Simulation summary

Within DD-RSH-CAM, a K_Ba center in Ti5BaO11 (space group P21/c) is found to have a trap level E_t − E_v (2+/3+) of 1.78 eV and a trap depth E_c − E_t (2+/3+) of 3.75 eV.
SnNb3Ti4 (space group P4/mmm) was studied in DFT (r2SCAN) (remark: The state that began with all its spins parallel has lost its moments, and lies 31 meV per spin above this order in r2SCAN, which is far less than parallel spins do in the model. So its spins don't follow the model, and none of these values can be relied on), where its antiferromagnetic-to-paramagnetic transition temperature equals 678 K, its T_MF equals 815 K, its Weiss constant θ equals -332 K, its magnon bandwidth W equals 418 meV and its largest spin-wave velocity equals 120 km s⁻¹.
Within DFT (r2SCAN), a-La0.9Ba0.05Hf0.05O1.5 (remark: a learned potential made the glass) is found to have a static dielectric constant of 22.914.
Al16Pd9Sr2 (space group Immm) was studied in DFT (r2SCAN), where its bare plasma frequency ω_pl equals 4.28 eV, its rms electron group velocity at E_F equals 6.23 ×10⁵ m/s, its ρλ equals 18.3 ×10⁻¹⁶ Ω m², its plasma frequency along the direction where it is lowest equals 2.38 eV, its ħω_p (max) equals 6.06 eV and its resistivity scaling figure of merit ρλ for the best axis equals 9.86 ×10⁻¹⁶ Ω m².